## rhombohedral Sc₂(SO₄)₃ in R3̄c, conduction electrons
HSE06 with spin–orbit coupling results
remark: The electrons are so heavy that they may hop rather than move in bands, which the calculation assumes
Seebeck coefficient (1e+18 cm⁻³ doping, 300 K): -728 μV K⁻¹
Seebeck coefficient (1e+19 cm⁻³ doping, 300 K): -529 μV K⁻¹
Seebeck coefficient (1e+20 cm⁻³ doping, 300 K): -331 μV K⁻¹
Seebeck coefficient (1e+21 cm⁻³ doping, 300 K): -139 μV K⁻¹

## tetragonal TiPt₅Zn₄ in P4/mmm
DFT (r2SCAN) results
calculated band-gap energy: 0.00 eV

## monoclinic C₂H₆Mg in P2₁/c
r2SCAN+D3(BJ) results
volume: 8.3 A^3/atom

## Y2ZrInO in P4/mmm
DFT (r2SCAN) results
interband ε2 at 0.5 eV: 30
interband ε2 at 0.75 eV: 35
interband ε2 at 1 eV: 26
interband ε2 at 1.25 eV: 23
interband ε2 at 1.5 eV: 24
interband ε2 at 2 eV: 22

## benitoite (BaTiSi₃O₉)
revPBE results
elastic modulus C33: 196 GPa
elastic modulus C44: 51.8 GPa
elastic modulus C66: 55.8 GPa

## hexagonal AgZn₃Ga₃ in P6₃/m
DFT (r2SCAN) results
real permittivity ε′ at 633 nm: -44
optical dielectric constant (imaginary part, 633 nm): 21

## MgTa2Ir3Sb3 in Cc, Sb vacancy, site 4a at 0.24 0.08 0.76
r2SCAN with HSE06 band edges results
remark: further charges may be stable
no. of unpaired e⁻ (charge +1): 0.00
no. of unpaired e⁻ (charge 0): 1
no. of unpaired e⁻ (charge -1): 0.00
no. of unpaired e⁻ (charge -2): 1

## tetragonal Co₉Si₄B₂ in I4̄2m, (110) face, outermost layer a half-occupied layer of CoSi₂, subsurface 2 Co
DFT (r2SCAN) results
isotropic part of the surface stress tensor (positive for tension): 1.5 N/m

## orthorhombic W₃Ag in Immm
PET-OMat-S (machine-learned potential) results
volume: 16.5 A^3/atom

## orthorhombic Rb₄Mg₃H₁₀ in Cmce, point defect v_H, 8f site, fractional coordinates 0, 0.24, 0.36
hybrid DFT (HSE06) results
(+/0) CTL above the VBM: 2.78 eV
(+/0) CTL below the CBM: 1.68 eV
(0/−) CTL above the VBM: 3.83 eV
(0/−) CTL below the CBM: 0.63 eV

## lizardite (Mg₃Si₂O₅(OH)₄) in P31m, conduction electrons
HSE06 with spin–orbit coupling results
Seebeck coefficient (1e+18 cm⁻³ doping, 600 K): -496 μV K⁻¹
Seebeck coefficient (1e+19 cm⁻³ doping, 600 K): -300 μV K⁻¹
Seebeck coefficient (1e+20 cm⁻³ doping, 600 K): -126 μV K⁻¹

## rhombohedral Ti₄Sn(PO₄)₆ in R3̄
r2SCAN with spin–orbit coupling results
SOC-induced valence-band spin splitting: 0.00 meV
VB spin-splitting coefficient α: 0.00 eV Å
conduction-electron spin splitting: 0.00 meV
conduction band spin splitting parameter αc: 0.00 eV Å

## cubic Eu₃Ni₆Si₂ in Im3̄m
DFT (r2SCAN) results
C11: 145 GPa
C12: 73.3 GPa
C44: 68.7 GPa

## trigonal BiPtSbO₆ in P3̄1c
DFT (r2SCAN) results
rms vibrational amplitude of bismuth along a single axis at T = 0 K: 0.031 Å
rms vibrational amplitude of platinum along a single axis at T = 0 K: 0.026 Å
rms vibrational amplitude of antimony along a single axis at T = 0 K: 0.030 Å
rms vibrational amplitude of oxygen along a single axis at T = 0 K: 0.055 Å

## monoclinic K₂LaPuSe₄ in P2/m
r2SCAN+rVV10 results
EFG Vzz (La): 4.54 ×10²¹ V/m²
lanthanum electric field gradient (EFG) asymmetry parameter: 0.21
modulus of the lanthanum nuclear quadrupole coupling e²Qq/h: 22.6 MHz
highest NQR transition frequency for La: 4.82 MHz

## orthorhombic CuRh₂O₆ in Pmn2₁
DFT (r2SCAN) results
heat of formation: -0.75 eV atom⁻¹

## rhombohedral Cs₂Rb₂HgSb₂ in R3̄m, fixed Cs₂K₂HgSb₂ cell
PET-MAD-S 1.6 (machine-learned potential) results
bulk modulus B: 12 GPa

## triclinic ZnAl₂Se₃S in P1
DFT (r2SCAN) results
remark: signs depend on the cell's orientation
ionic contribution to the electro-optic coefficient r41: 0.26 pm/V
ionic contribution to the electro-optic coefficient r52: 0.24 pm/V
ionic contribution to the electro-optic coefficient r63: 0.11 pm/V
ionic contribution to the electro-optic coefficient r51: -0.08 pm/V
ionic contribution to the electro-optic coefficient r43: 0.06 pm/V
ionic contribution to the electro-optic coefficient r42: 0.03 pm/V

## rhombohedral BaCa₂LaIn₄ in R3̄m
DFT (r2SCAN) results
interband ε2 at 3 eV: 6.7
interband ε2 at 5 eV: 5.3

## orthorhombic AgGeTe₂ in Pmn2₁
r2SCAN+rVV10 results
heat of formation: 0.02 eV atom⁻¹

## ScF3 in Pm-3m, (100) surface
r2SCAN+rVV10 results
remark: may be polar
surface energy per unit area: 2.15 J/m2

## Mg3Pd2Zn9 in Immm
DFT (r2SCAN) results
density of states at the Fermi level: 0.33 per eV per atom

## β-Si₃N₄, C_Si–O_N pair
DFT (r2SCAN) results
binding energy ((C_Si–O_N)⁺ from C_Si⁰ + O_N⁺, positive = bound): 1.83 eV

## tetragonal InGa₂Bi₃ in I4̄m2
DFT (PBEsol) results
volume: 33.8 A^3/atom